When RuRbCs₂O₄ [C2] is calculated with r2SCAN, the rubidium electric field gradient (V_zz) is 7.42 ×10²¹ V/m², the (V_xx − V_yy)/V_zz at the Rb site is 0.96, the Rb quadrupolar coupling magnitude is 23.9 MHz, the maximum rubidium nuclear quadrupole resonance (NQR) frequency is 13.7 MHz, the ruthenium electric field gradient (V_zz) is 1.11 ×10²¹ V/m² and the (V_xx − V_yy)/V_zz at the Ru site is 0.07.